NbSe$_2$(0001)/Mg$_4$Nb$_2$O$_9$(0001) interface
functional: r²SCAN+rVV10
shortest distance across: 2.72 Å
interface dipole: 0.197 eV

NbP(101)/ZrSiO$_4$(100) interface
functional: r²SCAN+rVV10
shortest distance across: 2.09 Å
interface dipole: 0.126 eV

YRh$_2$(110)/FeSi(110) interface
functional: r²SCAN+rVV10
shortest distance across: 2.26 Å
interface dipole: -1.10 eV

Ag(110)/MgV$_2$O$_6$(001) interface
functional: r²SCAN+rVV10
shortest distance across: 2.37 Å
interface dipole: -0.412 eV